Calculated properties

When rhombohedral FeScF6 (space group R-3, No. 148) is calculated with r²SCAN+U, the elastic modulus c11 is 50.6 GPa, the elastic modulus c12 is -27.7 GPa, the elastic modulus c13 is 15.9 GPa, the elastic modulus c33 is 82.1 GPa, the elastic modulus c44 is 44.1 GPa and the elastic modulus c14 is -22.2 GPa.
We ran r²SCAN on Sc3Zr3NiTe2 (space group P-62m) and found that its mean Bader atomic volume of scandium is 12.4 Å³, its mean Bader atomic volume of zirconium is 21.1 Å³, its mean Bader atomic volume of nickel is 25.4 Å³ and its mean Bader atomic volume of tellurium is 32.0 Å³.
We ran SG4 on triclinic Pb2Cd2SnSe5 (space group P-1, No. 2) and found that its effective mass of electrons is 0.29 mₑ.
We ran r²SCAN on tetragonal ordered Ba0.25Sr0.75Mg (space group P4/mmm, No. 123) and found that its Ba 5d PDOS at EF (states/eV/Ba atom) is 1.05 and its Sr 4d PDOS at EF (states/eV/Sr atom) is 1.02.